| formula | symmetry | theory | remark | result |
|---|---|---|---|---|
| TiTaAl2 | Cmmm | r²SCAN | - | unit cell volume (Z = 2) 130.2 Å³; volume per atom 16.27 Å³ |
| CaSc2O4 | Cmcm | r²SCAN | - | unit cell volume 331.2 Å³; number of atoms in the cell 28 |
| Mg3ZnO4 | Pm-3m | r²SCAN | - | unit cell volume 75.06 Å³; number of atoms in the cell 8 |
| SbTeBr | P21/m | LDA | - | unit cell volume (6 atoms) 194.0 Å³; volume per atom 32.33 Å³ |
| K4ScPu3O12 | I4/m | r2SCAN+U | - | unit cell volume 591.6 Å³; number of formula units Z 2 |
| MgHgI2 | R-3m | SevenNet-l3i5 (machine-learned potential) | doubtful: it relaxed to a cell whose proportions differ from the given one's by over 8% | unit cell volume (hexagonal axes) 579.8 Å³; number of atoms in the cell 12; volume per atom 48.32 Å³ |
| chalcopyrite ZnSiAs2 | - | PBEsol+U | - | unit cell volume 338.2 Å³; number of formula units Z 4 |
| Hf2Pt3 | I4/mmm | OFR2 | - | unit cell volume (Z = 2) 172.8 Å³; volume per atom 17.28 Å³ |
| MgCu2SiTe4 | I-42m | LDA | - | unit cell volume 425.8 Å³; number of atoms in the cell 16 |
| ZrZnBi2 | C2/m | r2SCAN+rVV10 | - | unit cell volume (Z = 8) 771.2 Å³; volume per atom 24.10 Å³ |
| IrB | P63/mmc | mBEEF | - | unit cell volume 40.56 Å³; number of formula units Z 2 |
| CsErS2 | R-3m | HSE | - | unit cell volume (hexagonal axes) 344.6 Å³; number of formula units Z 3; volume per atom 28.72 Å³ |
| AgIn5Te8 | C2 | PET-OMat-S+D3(BJ) (machine-learned potential) | - | unit cell volume (Z = 2) 962.9 Å³; volume per atom 34.39 Å³ |
| Rb2CuVS4 | Fddd | GGA-PBE | - | unit cell volume 1791 Å³; number of formula units Z 8; volume per atom 27.98 Å³ |
| Co6Be5Ge | Cmmm | r²SCAN | - | unit cell volume 216.7 Å³; number of formula units Z 2 |
| Ag2MgSiTe4 | I-42m | r2SCAN+rVV10 | - | unit cell volume (16 atoms) 492.8 Å³; volume per atom 30.80 Å³ |
| zinc-blende SiSn | - | GFN1-xTB (tight binding) | - | unit cell volume 219.8 Å³; number of atoms in the cell 8 |
| Ca3NSb | Pm-3m | LDA | - | unit cell volume (Z = 1) 107.2 Å³ |
| NaBaAgSnSe4 | I-4 | r²SCAN | - | unit cell volume (Z = 2) 467.6 Å³; volume per atom 29.22 Å³ |
| Cu2NiSn | Pmn21 | HSE | - | unit cell volume (Z = 2) 109.0 Å³ |
| Cu2CdCl4 | I-42m | GFN1-xTB (tight binding) | - | unit cell volume (Z = 2) 338.6 Å³ |
| Nb8Al | Fmmm | r2SCAN+D3(BJ) | - | unit cell volume (36 atoms) 629.9 Å³ |
| LaF3 | P63/mmc | r2SCAN+rVV10 | - | unit cell volume 108.6 Å³; number of atoms in the cell 8 |
| SnSiC2 | R3m | r²SCAN | - | unit cell volume (hexagonal axes) 164.0 Å³; number of formula units Z 3; volume per atom 13.67 Å³ |
| NiZr2Te4 | Cm | r2SCAN+rVV10 | - | unit cell volume (Z = 2) 364.3 Å³ |
| ScGaAl2N4 | P-42m | SCAN+rVV10 | - | unit cell volume 92.49 Å³; number of atoms in the cell 8 |
| BaSm2CuO5 | Pnma | LDA | - | unit cell volume (Z = 4) 492.5 Å³ |
| TaAu5 | Amm2 | GGA-PBEsol | - | unit cell volume (Z = 2) 203.0 Å³ |
| B2 AgBr | - | r2SCAN+D3(BJ)+SOC | - | unit cell volume (Z = 1) 44.13 Å³ |
| ReAlGe | I4mm | r2SCAN+rVV10 | - | unit cell volume (6 atoms) 84.78 Å³ |
| Rb8K4As3P | Imm2 | HSE | - | unit cell volume 1296 Å³; number of atoms in the cell 32 |
| Hf2ZrAu6 | C2/m | r²SCAN | - | unit cell volume (Z = 2) 337.3 Å³ |